First-principles data

Compound; Space group; System; Theory; Remark; Result
BaCaAuBi; F-43m; -; r2SCAN+rVV10 and r2SCAN; -; mean longitudinal polar phonon 15 meV
Ba3GaSb3; Cmce; -; r2SCAN+rVV10; -; "electron mass (along c) 0.42 m_e; electron mass (along a) 0.53 m_e; electron mass (along b) 0.67 m_e"
GeSiO4; P3121; conduction electrons; HSE06+SOC; -; "Seebeck coefficient at 600 K (doping 1e+18 per cm³) -489 μV/K; Seebeck coefficient at 600 K (doping 1e+19 per cm³) -294 μV/K; Seebeck coefficient at 600 K (doping 1e+20 per cm³) -122 μV/K"
4H-SiC; -; ruthenium substituting for carbon, Wyckoff site 2a, x = 0, y = 0, z = 0.19; HSE; -; "zero phonon line (electron capture at charge +1) 2.14 eV; relaxation energy (electron capture at charge +1) 0.74 eV; mean phonon energy (electron capture at charge +1) 54 meV; classical barrier to nonradiative capture (electron capture at charge +1) 0.66 eV; emission peak if radiative (electron capture at charge +1) 1.40 eV; emission width at 300 K (electron capture at charge +1) 0.53 eV"
PuI3; Cmcm; -; r2SCAN+rVV10; -; site moments (Pu) 4.93 μB
KPbNpCl6; P-31c; -; r2SCAN+U; -; site moments (Np) 3.71 μB
SrPt2Al9; P6/mmm; -; r²SCAN; -; "density 5.187 g/cm³; mean distance to the nearest neighbour 2.617 Å; lattice constant a 8.148 Å; lattice constant c 4.013 Å; mean distance from the Pt site to its 9 nearest neighbours 2.572 Å"
film of Hf (0001) on BaSnO3 (110), coincidence cell 2; -; -; r2SCAN+rVV10; this method failed a lab check: work of separation; work of separation 4.64 J/m²
Hf2TaRu; P4/mmm; -; PBEsol+SOC; -; density of states within about 0.2 eV of the Fermi level 0.891 states/eV per atom
TlNpNbO6; P-31c; -; r2SCAN+U; -; "site moments (Np) 1.06 μB; site moments (O) -0.05 μB"
NZP-type SrTi4(PO4)6; -; conduction electrons; HSE06+SOC; The electrons are so heavy that they may hop rather than move in bands, which the calculation assumes; "highest power factor over relaxation time (300 K) 3.1 ×10¹⁰ W/(m K² s); highest power factor over relaxation time (600 K) 3.4 ×10¹⁰ W/(m K² s); highest power factor over relaxation time (900 K) 3.4 ×10¹⁰ W/(m K² s)"
amorphous Nb70Si30; -; -; r²SCAN; "a learned potential made the glass; this method failed its lab check"; "total thermal conductivity (100 K) 1.90 W/(m K); total thermal conductivity (150 K) 2.69 W/(m K); total thermal conductivity (200 K) 3.43 W/(m K); total thermal conductivity (250 K) 4.16 W/(m K); total thermal conductivity (400 K) 6.36 W/(m K); total thermal conductivity (500 K) 7.87 W/(m K)"
Ag3ScGeO5; Cm; -; r²SCAN; -; volume 13.0 Å³/atom
SrAlF5; P21/c; fluorine self-interstitial, growth conditions giving the lowest defect formation energy; r2SCAN with HSE06 band edges; -; "formation energy with Fermi level at valence band top (charge +1) 0.89 eV; formation energy with Fermi level at valence band top (charge 0) 1.68 eV; formation energy with Fermi level at valence band top (charge -1) 4.70 eV"
BiIn2S4; P4/nnc; -; r2SCAN, of the electrons alone, at long wavelengths; -; "birefringence 0.005; refractive index 2.492"
β-Si3N4; -; boron substituting for silicon paired with carbon substituting for silicon; PBE0; -; "transition level above valence band (+1/0) 0.97 eV; transition level above valence band (0/-1) 1.79 eV; transition level above valence band (-1/-2) 4.81 eV; transition level above valence band (-2/-3) 5.18 eV"
SrPtRuO6; P312; -; r²SCAN; -; "states at the Fermi level per eV per atom of its element (Sr 4d) 0.061; states at the Fermi level per eV per atom of its element (Pt 5d) 0.71; states at the Fermi level per eV per atom of its element (Ru 4d) 0.98; states at the Fermi level per eV per atom of its element (O 2p) 0.37"
inverse spinel NiAl2O4 (110) surface; P4122; Al-terminated, with 2 O beneath; r2SCAN+U; -; surface energy 1.49 J/m2
HfNI; R-3m; -; HSE06+SOC; -; undoped Seebeck coefficient (900 K) 146 μV/K
alpha-Ni2P2O7; P21/c; -; r2SCAN+U; -; "elastic constant (C44) 65.6 GPa; elastic constant (C55) 66.1 GPa; elastic constant (C66) 81.2 GPa; elastic constant (C15) -18.5 GPa; elastic constant (C25) -23.8 GPa; elastic constant (C35) 6.7 GPa"
Ba3Pd2P3; Cmcm; -; r2SCAN+rVV10; -; "unscreened plasma energy of free electrons 2.02 eV; least unscreened plasma energy over polarisations 0.50 eV; lowest plasmon 11.76 eV; sunlight absorbed by an opaque piece 64 %; daylight through a 10 nm film 47 %; width of hyperbolic range 0.52 eV"
CaBi2HfO6; R3; -; r²SCAN; -; "electron Frohlich coupling 2.56; electron polaron binding 149 meV; electron polaron mass 1.5 m_e; mean longitudinal polar phonon 56 meV"
ScSn3; Cmcm; -; r²SCAN; -; "elastic constant (C11) 107 GPa; elastic constant (C12) 37.1 GPa; elastic constant (C13) 54.2 GPa; elastic constant (C22) 108 GPa; elastic constant (C23) 37.7 GPa; elastic constant (C33) 114 GPa"
C12H18BrNO3; P21; -; r2SCAN+rVV10; -; electron mass (along b) 1.9 m_e
KCuS; Pnma; fluorine substituting for sulfur; r2SCAN+rVV10 with HSE06 band edges; -; "unpaired electrons (charge +1) 0.00; unpaired electrons (charge 0) 1; unpaired electrons (charge -1) 0.00"
Nb3GaC2; P63/mmc; -; r²SCAN; -; "density 7.73 g/cm³; energy above competing phases -11 meV/atom; cohesive energy 6.87 eV/atom; states at Fermi level 0.26 per eV per atom"
BaZrS3; C2/m; -; r2SCAN+rVV10; -; "elastic constant (C44) 3.5 GPa; elastic constant (C55) 19.0 GPa; elastic constant (C66) 22.3 GPa; elastic constant (C15) 4.8 GPa; elastic constant (C25) 5.0 GPa; elastic constant (C35) 8.1 GPa"
ReSbOF10; Cmmm; -; r2SCAN+rVV10; -; "electron density of states mass 25 m_e; effective density of conduction states at 300 K 3.1e+21 per cm³; distance to the next conduction band 0.00 eV; hole mass 23 m_e; hole density of states mass 13 m_e; effective density of valence states at 300 K 1.2e+21 per cm³"
V5MoAl2; P-4m2; -; r²SCAN; -; "colour CIELAB (L*) 82; colour CIELAB (a*) 1; colour CIELAB (b*) 2; colour CIELAB (C*) 3"
PtIn2; Fm-3m; +2.4% biaxial strain in the (111) plane, other dimensions held; HSE; -; calculated band gap 0.00 eV
MgAg5; Cmmm; -; r²SCAN; -; states at the Fermi level 0.27 per eV per atom
orthorhombic AgGaS2; -; sulfur self-interstitial, growth conditions giving the lowest defect formation energy; r2SCAN with HSE06 band edges; -; "formation energy with Fermi level at valence band top (charge +2) 0.76 eV; formation energy with Fermi level at valence band top (charge +1) 0.84 eV; formation energy with Fermi level at valence band top (charge 0) 1.51 eV; formation energy with Fermi level at valence band top (charge -1) 4.28 eV; formation energy with Fermi level at valence band top (charge -2) 5.88 eV"